DFT results

Ba2CaO3 [Immm] | PBEsol | unit-cell volume (Z = 2) 218.6 Å³
monoclinic CuF2 [P2_1/c] | r2SCAN | unit-cell volume (6 atoms) 68.88 Å³
anatase HfO2 [I4_1/amd] | HSE06 | unit-cell volume 168.6 Å³ | number of formula units Z 4
Tl5Sm3 [Cmcm] | PBE | unit-cell volume 906.2 Å³ | number of atoms in the cell 32
AlCuIrMg [F-43m] | HSE06 | unit-cell volume 224.1 Å³ | number of formula units Z 4
AlInZn3Se6 [R3] | PBEsol | unit-cell volume (hexagonal axes) 797.5 Å³ | number of formula units Z 3 | volume per atom 24.17 Å³
Ti2CaSrO6 [I-42m] | PBEsol | unit-cell volume 227.3 Å³ | number of formula units Z 2
CeBaNaAsO6 [F-43m] | PET-OMat-S (machine-learned potential) | unit-cell volume 557.5 Å³ | number of atoms in the cell 40
ReKO4 [I4_1/amd] | r2SCAN | unit-cell volume (24 atoms) 463.4 Å³
Li2Ni4O5 [P63mc] | r2SCAN+U+rVV10 | unit-cell volume 191.8 Å³ | number of atoms in the cell 22 | volume per atom 8.720 Å³
WOs2Zn [Fm-3m] | HSE06 | unit-cell volume 228.3 Å³ | number of atoms in the cell 16
ordered Si0.5Sn0.5 [Pm] | PET-OMat-S (machine-learned potential) | unit-cell volume (8 atoms) 222.2 Å³
Ti4GeN3 [P6_3/mmc] | PBEsol | unit-cell volume (16 atoms) 174.1 Å³
Al2GaSb3 [P31m] | PBEsol | unit-cell volume (12 atoms) 347.3 Å³
In5GaN2Bi4 [C2] | HSE06 | unit-cell volume 643.4 Å³ | number of atoms in the cell 24
ZnCN2 [C2/m] | PET-OMat-S (machine-learned potential) | unit-cell volume 88.23 Å³ | number of atoms in the cell 8
NiSbSe [P213] | r2SCAN+rVV10 | unit-cell volume 223.9 Å³ | number of atoms in the cell 12 | volume per atom 18.66 Å³
ZnMgSe2 [R3m] | PET-OMAD-S+D3(BJ) (machine-learned potential) | unit-cell volume (hexagonal axes) 281.1 Å³ | number of formula units Z 3 | volume per atom 23.43 Å³
Cu2BaSb2 [P4/nmm] | r2SCAN | unit-cell volume 236.2 Å³ | number of formula units Z 2
Ca4S3O [Pm-3m] | PBEsol | unit-cell volume (8 atoms) 163.9 Å³
TaSiC2 [P3m1] | PET-OMat-S (machine-learned potential) | unit-cell volume 98.97 Å³ | number of atoms in the cell 8
NiTiSi2 [Pmn2_1] | PBEsol | unit-cell volume (Z = 2) 101.6 Å³
Bi2Sr2Ba2O [I4/mmm] | r2SCAN+rVV10 | unit-cell volume 484.3 Å³ | number of formula units Z 2
Nb3O [R-3c] | r2SCAN | unit-cell volume (hexagonal axes) 357.1 Å³ | number of formula units Z 6
Ni3Co2RuTa2 [Amm2] | r2SCAN | unit-cell volume 199.3 Å³ | number of formula units Z 2 | volume per atom 12.45 Å³
Fe3S4 [C2/m] | PBEsol (remark: doubtful: it relaxed to a cell whose proportions differ from the given one's by over 8%) | unit-cell volume (14 atoms) 175.7 Å³ | volume per atom 12.55 Å³
Ga2ZrGe [Amm2] | r2SCAN | unit-cell volume (Z = 8) 567.4 Å³ | volume per atom 17.73 Å³
In2AuNb [P4/mmm] | MACE-MPA-0 (machine-learned potential) | unit-cell volume 78.49 Å³ | number of formula units Z 1
NiV3Sb5 [P1] | r2SCAN+rVV10 | unit-cell volume (Z = 8) 1498 Å³ | volume per atom 20.81 Å³
Al3Cu2Co [P-3m1] | PBEsol | unit-cell volume 73.73 Å³ | number of atoms in the cell 6
CaMg5N2Bi2 [I4/mmm] | PET-OMAD-S (machine-learned potential) | unit-cell volume 357.7 Å³ | number of atoms in the cell 20
Sn2Pd3Sc2 [R3m] | r2SCAN | unit-cell volume (hexagonal axes) 402.8 Å³ | number of atoms in the cell 21